CHGNet 0.3.0 (machine-learned potential) predicts that FeB (Pnma) has a cell volume V of 63.95 Å³ and a number of atoms in the cell of 8.